When O3-NaCoO2 [R-3m] is calculated with CHGNet 0.3.0 (machine-learned potential), the unit-cell volume (hexagonal axes) is 117.6 Å³ and the number of formula units Z is 3.
We ran GFN1-xTB (tight binding) on monoclinic ordered Si0.5Ge0.375Sn0.125 [Cm] and found that its volume of the unit cell (16 atoms) is 381.9 Å³.
We ran PET-OMAD-S (machine-learned potential) on rhombohedral Cd2Mg3S3Se2 [R3m] and found that its cell volume (hexagonal axes) is 743.2 Å³ and its number of formula units Z is 3.
When orthorhombic HfZrW2Si4 [Pmmm] is calculated with r²SCAN, the conventional cell volume (8 atoms) is 126.5 Å³.
When monoclinic SnSi5Ge6 [Cm] is calculated with PET-OMat-S (machine-learned potential), the unit cell volume (Z = 2) is 554.1 Å³.
We ran r²SCAN0 on cubic LiSrF3 [Pm-3m] and found that its volume of the conventional unit cell (Z = 1) is 54.50 Å³ and its volume per atom is 10.90 Å³.
When orthorhombic TaAsS [Immm] is calculated with HSE, the conventional cell volume (Z = 4) is 207.9 Å³.
When monoclinic AuSn4Sb2 [C2/m] is calculated with r²SCAN+rVV10, the cell volume V is 401.0 Å³ and the number of atoms in the cell is 14.